Simulation summary

Ba2Sb2O7 (Imma) was studied in r2SCAN, where its bulk modulus equals 139 GPa.

CaTi2Pt2 (I4/mmm) was studied in r2SCAN, where its bulk modulus equals 123 GPa.

Within r2SCAN+rVV10, LiBe2InTe4 (I-4) is found to have a bulk modulus of 45 GPa.

Within HSE06+D3(BJ), Ga2Al2Te3S3 (Cm) is found to have a bulk modulus of 43 GPa.

Within r2SCAN, DyRe2 (P63/mmc) is found to have a bulk modulus of 217 GPa.

Co2Pt3 (R-3m) was studied in r2SCAN, where its bulk modulus equals 231 GPa.

Within r2SCAN, ZnBe3Te4 (I-42m) is found to have a bulk modulus of 57 GPa.

Pb2LaTaO6 (R-3) was studied in CAM-B3LYP, where its bulk modulus equals 93 GPa.

Within PBEsol, Si3Ge3N8 (R-3m) is found to have a bulk modulus of 273 GPa.

Ti3MoGa2 (P4/mmm) was studied in r2SCAN, where its bulk modulus equals 139 GPa.

La2RuAuN (P4/mmm) was studied in r2SCAN, where its bulk modulus equals 110 GPa.

Within r2SCAN, Sc3Ni4P4 (Immm) is found to have a bulk modulus of 162 GPa.